DFT results

Crystal & Space group & Theory & Result \\
\hline
PdSn$_{3}$ & Cmce & r²SCAN & cell volume V 734.7 Å³; number of atoms in the cell 32; volume per atom 22.96 Å³ \\
NiP$_{2}$Rb$_{2}$ & Cmcm & r²SCAN+rVV10 & volume of the conventional unit cell (20 atoms) 523.8 Å³; volume per atom 26.19 Å³ \\